Calculated properties

DFT-PBEsol run on LiLaRu2O6 [P4/mmm] finished: cell volume V = 116.5 Å³, number of atoms in the cell = 10
r2SCAN+D3(BJ)-ATM run on Ba-Pd-Li-Zn compound BaPdLiZn [R3m] finished: cell volume (hexagonal axes, 12 atoms) = 288.0 Å³